DFT results

When Cd$_2$AsCl (space group P3m1) is calculated with DFT-PBE, the cell volume V is 123.7 Å³ and the number of atoms in the cell is 4.
When ZrNbNiP (space group P2$_1$/m) is calculated with DFT-r2SCAN, the cell volume V (Z = 2) is 124.2 Å³.
We ran DFT-HSE06 on NaCuO (space group I4/mmm) and found that its cell volume V is 367.0 Å³ and its number of formula units Z is 8.
We ran DFT-r2SCAN on BaSrHfZrO6 (space group F-43m) and found that its cell volume V is 577.2 Å³, its number of formula units Z is 4 and its volume per atom is 14.43 Å³.
When Sr$_4$Ir$_2$CdIn$_3$ (space group Cm) is calculated with DFT-HSE06, the cell volume V is 582.4 Å³ and the number of formula units Z is 2.
When Sc$_2$Zr$_5$N$_8$ (space group R-3m) is calculated with DFT-r2SCAN, the cell volume V (hexagonal axes) is 547.2 Å³ and the number of formula units Z is 3.
We ran DFT-r2SCAN on BaLaGa$_4$ (space group Immm) and found that its cell volume V is 314.2 Å³ and its number of formula units Z is 2.
When SnPbSeTe (space group P63mc) is calculated with rVV10, the cell volume V (Z = 2) is 310.2 Å³.
We ran WC on Ag$_2$TaNbO$_6$ (space group R3) and found that its cell volume V (hexagonal axes) is 359.7 Å³ and its number of formula units Z is 3.
When LaTiGe (space group P4/nmm) is calculated with DFT-r2SCAN, the cell volume V is 142.9 Å³ and the number of formula units Z is 2.
We ran r²SCAN+rVV10 on Ru$_2$CoAl$_3$ (space group P4/mmm) and found that its cell volume V (Z = 1) is 75.55 Å³.
When BiSbS3 (space group Immm) is calculated with rev-vdW-DF2 (remark: doubtful: it relaxed to a cell whose proportions differ from the given one's by over 8%), the cell volume V is 486.9 Å³ and the number of formula units Z is 4.